## Na2Ga2STe3 (P3m1)
rVV10 results
ΔE_f: -0.23 eV/atom

## trigonal SnPbRb2Sb2 (P3m1)
r2SCAN+rVV10 shifted to the HSE06 gap results
ordinary index n_o at 589 nm (E ⊥ c): 4.24
n_c(589 nm): 2.87